DFT results

compound  space group  functional  DOS effective mass of electrons mde [m0]  hole DOS mass [m0]  mean hole effective mass mh* [m0]  minimum interband spacing to the next-higher band over near-edge electron states [eV]  minimum directional electron effective mass [m0]  effective electron mass mn* in the direction of largest mass [m0]
BaLu2O4  Pnma  a calculation of effective masses (r2SCAN on HSE06's structure, without spin-orbit coupling)  0.68  2.96  2.70  0.43  0.35  1.08